At the G0W0 with spin-orbit coupling level, HgGeS [P21/m] shows a theoretical band gap of 0.8 eV. At the SOGGA level, AgCuCdGeSe4 [I-4] shows a theoretical band gap of 0.0 eV. At the DFT-HSE06 level, C12H16N4O6S [P21] shows a theoretical band gap of 4.3 eV. According to DFT-r2SCAN, intermetallic Au2In2Sn [P-3m1] has a theoretical band gap of 0.0 eV. At the GW (G0W0 from HSE06) level, Al3NO7 [R3m] shows a theoretical band gap of 6.5 eV. According to DFT-HSE06, Mn7O12 (manganese oxide) [Im-3] has a theoretical band gap of 0.0 eV. According to DFT-HSE06, SiO2 [I-42d] has a theoretical band gap of 7.4 eV. Experiment gives SiO2 (amorphous, fused silica) a band gap of 8.9 eV. According to DFT-HSE06, a disordered solid solution of SrAgxCu1−xAs (x = 0.25) [P63/mmc] has a theoretical band gap of 0.7 eV. At the DFT-HSE06 level, Ca2PtGe2Si [Fmmm] shows a theoretical band gap of 0.0 eV. At the DFT-HSE06 level, Cs2LiGeBr5 [Cmc21] shows a theoretical band gap of 3.3 eV. At the DFT-r2SCAN level, Sr5Al5Ge (strontium aluminum germanide) [P-6m2] shows a theoretical band gap of 0.0 eV. According to DFT-HSE06, Mn2SiMoC4 [P3m1] has a theoretical band gap of 0.0 eV.